DFT results

- PbI<sub>2</sub> monolayer/Sn(101): r2SCAN+rVV10 with HSE06 band edges (remark: this method failed a lab check: a barrier's change between two contacts, against spectra) p-type Schottky barrier height 2.675 eV
- a-Al<sub>0.5</sub>Ho<sub>0.5</sub>O<sub>0.91</sub>N<sub>0.39</sub> in contact with GaN: r2SCAN with hybrid band edges (remark: a learned potential made the glass; 4f levels left out) valence band discontinuity ΔE<sub>v</sub> (positive if higher in GaN) 0.067 eV